CrGe2F6 (C2/c) by r2SCAN+U+rVV10 (remark: without LO-TO splitting) -> highest phonon wavenumber at q = 0 (without LO–TO splitting) 569 cm-1